{"compound": "Al2Ga4Mg3", "space_group": "C2/m", "method": "r²SCAN", "nearest-neighbour Ga–Ga distance [angstrom]": 2.48, "first-neighbor distance r(Ga–Al) [angstrom]": 2.49, "first-neighbor distance r(Mg–Ga) [angstrom]": 2.71}
{"compound": "CaCl2H2Rb2", "space_group": "I4/mmm", "method": "HSE", "calculated minimum direct band gap [eV]": 5.02, "calculated E_g (with SOC) [eV]": 5.02}
{"compound": "AlCo3V2", "space_group": "Cmmm", "method": "r²SCAN", "rigidity modulus [GPa]": 111, "Young's modulus (Y) [GPa]": 280, "Poisson coefficient": 0.27, "D_calc [g/cm³]": 7.14, "bulk modulus of elasticity [GPa]": 202, "universal anisotropic index": 0.23}
{"compound": "Co8Hf3Zr", "space_group": "R3m", "method": "r²SCAN", "spontaneous magnetization [T]": 0.58, "spin polarization ratio at the Fermi level [%]": 14}
{"compound": "C4GeSn5", "space_group": "Imm2", "method": "PET-MAD-S 1.6 (machine-learned potential)", "transverse wave speed c_T in a polycrystalline solid [km/s]": 3.105, "Debye temperature from elastic wave velocities [K]": 392.6}
{"compound": "AgCmSe2", "space_group": "P-421m", "method": "r2SCAN+rVV10", "electric field gradient (EFG) V_zz at silver nuclei [×10²¹ V/m²]": 5.45, "η_Q(Ag)": 0.00, "electric field gradient (EFG) V_zz at selenium nuclei [×10²¹ V/m²]": 10.5, "η_Q(Se)": 0.62}
{"compound": "Au5CoFePt", "space_group": "Pmm2", "method": "PBEsol+DMFT", "highest long-lived on-site d-electron moment in the paramagnetic (PM) phase [Bohr magnetons]": 2.740, "largest instantaneous d-electron local moment [Bohr magnetons]": 2.848}
{"compound": "MnNaS2", "space_group": "Pmn21", "method": "r2SCAN shifted to the HSE06 gap", "refractive index along the a axis at 589 nm": 3.69, "refractive index at 589 nm for light polarized along b": 2.93, "index of refraction along c at a wavelength of 589 nm": 2.51}
{"compound": "perovskite F3KMg", "system": "F interstitial (F_i)", "method": "r2SCAN with HSE06 band edges", "unpaired electron count at charge 0": 1, "unpaired electron count at charge -1": 0.00}
{"compound": "Zr4ZnAs", "space_group": "P4/mcc", "method": "r²SCAN", "ω_p [eV]": 3.13, "square root of the mean-square Fermi velocity [×10⁵ m/s]": 3.06, "resistivity–mean free path product (ρλ) [×10⁻¹⁶ Ω m²]": 16.6, "minimum unscreened plasma frequency [eV]": 2.95, "maximum plasma frequency [eV]": 3.45, "ρλ product along the best axis [×10⁻¹⁶ Ω m²]": 15.7}
{"compound": "BiO4Ta", "space_group": "Pnc2", "system": "neutral vacant Ta site (Va_Ta), cell size N_atoms = 24", "method": "HSE", "calculated widest DOS gap near the Fermi level E_F [eV]": 1.676, "calculated HOMO-LUMO energy gap ΔE_HL [eV]": 0.000, "measured": "undoped BiO4Ta (phase not stated): band gap 2.7 eV"}
{"compound": "GaN", "system": "defect pair of an O-for-N substitution and a vacant N site (O_N–Va_N)", "method": "HSE", "transition level ε(+4/+2) measured from the VBM [eV]": 0.02, "transition level ε(+4/+2) measured down from the CBM [eV]": 3.18, "transition level ε(+2/+1) measured from the VBM [eV]": 2.47, "transition level ε(+2/+1) measured down from the CBM [eV]": 0.73, "transition level ε(+1/0) measured from the VBM [eV]": 2.53, "transition level ε(+1/0) measured down from the CBM [eV]": 0.67}
{"compound": "B2MgNi3", "space_group": "P6422", "system": "dilute Al solute", "method": "r²SCAN", "remark": "it replaces Mg; with a chemical potential of -0.94 eV for the replaced atom", "impurity solution energy relative to its pure element [eV]": -0.68}
{"compound": "Al16Ru7Zr6", "space_group": "Fm-3m", "method": "r²SCAN", "mean E_vac for a set of vacancies [eV]": 1.56}
{"compound": "Pd7Sb2SnTe2", "space_group": "I4/mmm", "method": "r²SCAN", "ΔE_f [eV atom⁻¹]": -0.4}
{"compound": "AuCuSe4", "space_group": "P21/m", "system": "holes", "method": "r2SCAN + SOC", "remark": "The undoped crystal's own electrons and holes change the coefficient by 10 μV/K or more up to 10¹⁹ per cm³ at 300 K, up to 10²⁰ at 600 K and up to 10²⁰ at 900 K, and the second set's often at heavier doping and lower temperature too. Those values, of which some even have their sign reversed, hang on the gap, and on giving electrons and holes the same relaxation time. r2SCAN usually makes a gap too narrow. HSE06 gives these bands a gap of 0.52 eV", "peak τ-scaled power factor σS²/τ at 900 K [×10¹⁰ W/(m K² s)]": 28}
{"compound": "Co2Sn8Sr", "space_group": "Cccm", "system": "(110)-oriented surface, terminated by Sr over 2 Sn", "method": "r²SCAN", "work function Φ [eV]": 3.8}
{"compound": "Rb2CuCr4O14·2H2O", "space_group": "P-1", "method": "r²SCAN", "valence-band separation E_v1 − E_v2 within the VBM spin channel [eV]": 0.62, "magnitude of the VBM offset between spin channels [eV]": 0.31}
{"compound": "Hf2Co", "space_group": "Fd-3m", "method": "r²SCAN", "5d-projected electron count per Hf site in the occupied bands": 3.1, "occupied Hf 5d band centre relative to E_F [eV]": -2.15, "3d-projected electron count per Co site in the occupied bands": 7.9, "occupied Co 3d band centre relative to E_F [eV]": -1.80}
{"compound": "AgBaSrZn", "space_group": "Amm2", "method": "r²SCAN", "ω_p [eV]": 3.30, "square root of the mean-square Fermi velocity [×10⁵ m/s]": 4.21, "resistivity–mean free path product (ρλ) [×10⁻¹⁶ Ω m²]": 21.5, "minimum unscreened plasma frequency [eV]": 2.34, "maximum plasma frequency [eV]": 3.83, "ρλ product along the best axis [×10⁻¹⁶ Ω m²]": 16.7}
{"compound": "F8InMg2Na", "space_group": "Cmmm", "method": "r²SCAN", "energy above the hull (EAH) [meV per atom]": 28, "cohesive energy [eV atom⁻¹]": 4.50, "D_calc [g/cm³]": 3.78}
{"compound": "STi2", "space_group": "Pnnm", "method": "r²SCAN", "remark": "without LO-TO splitting", "highest Γ-point phonon frequency [cm-1]": 405}
{"compound": "FeGeSe", "space_group": "P21/c", "system": "holes", "method": "r2SCAN + SOC", "remark": "The undoped crystal's own electrons and holes change the coefficient by 10 μV/K or more up to 10²⁰ per cm³ at 600 K and up to 10²⁰ at 900 K, and the second set's often at heavier doping and lower temperature too. Those values, of which some even have their sign reversed, hang on the gap, and on giving electrons and holes the same relaxation time. r2SCAN usually makes a gap too narrow", "peak τ-scaled power factor σS²/τ at 300 K [×10¹⁰ W/(m K² s)]": 22, "peak τ-scaled power factor σS²/τ at 600 K [×10¹⁰ W/(m K² s)]": 29, "peak τ-scaled power factor σS²/τ at 900 K [×10¹⁰ W/(m K² s)]": 28}
{"compound": "rutile O2Sn", "space_group": "P42/mnm", "system": "Al-for-Sn substitution (Al_Sn)", "method": "PBE0", "transition level ε(+1/0) measured from the VBM [eV]": 0.67, "transition level ε(0/-1) measured from the VBM [eV]": 1.14}
{"compound": "Sc2RhAs2", "space_group": "P63/mmc", "method": "r²SCAN", "ε″ (interband, 0.5 eV)": 18, "ε″ (interband, 0.75 eV)": 15, "ε″ (interband, 1 eV)": 17, "ε″ (interband, 1.25 eV)": 12, "ε″ (interband, 1.5 eV)": 9.9, "ε″ (interband, 2 eV)": 13}
{"compound": "Sr2Zn3InAl4", "space_group": "C222", "method": "GGA-PBEsol", "DOS within ~0.4 eV of E_F [states/eV per atom]": 0.323}
{"compound": "Si3Ge with a Zn0.6Al0.4O1.2 overlayer", "method": "r2SCAN with hybrid band edges", "remark": "a learned potential made the glass; this method failed its lab check", "conduction band offset (CBO, Zn0.6Al0.4O1.2 relative to Si3Ge) [eV]": -0.019, "valence band offset (VBO, barrier for holes) [eV]": 3.842}
{"compound": "Br6InPbSm", "space_group": "P-31c", "method": "r2SCAN+rVV10", "effective mass of electrons [m_0]": 2.00}
{"compound": "As3GaIn5Sb3", "space_group": "P3m1", "method": "MACE-MPA-0 (machine-learned potential)", "atomic volume [Å³/atom]": 32}
{"compound": "AgCo3Ni2", "space_group": "P4/mmm", "method": "r2SCAN+rVV10", "ΔE_f [eV atom⁻¹]": 0.2}
{"compound": "Ba2RhPtBi4", "space_group": "Amm2", "method": "r2SCAN+rVV10", "first-neighbor distance r(Rh–Bi) [angstrom]": 2.66, "first-neighbor distance r(Pt–Bi) [angstrom]": 2.71, "first-neighbor distance r(Ba–Bi) [angstrom]": 3.65}
{"compound": "HfPTa2", "space_group": "Cmcm", "method": "r²SCAN", "first-neighbor distance r(Ta–P) [angstrom]": 2.54, "first-neighbor distance r(Hf–P) [angstrom]": 2.73}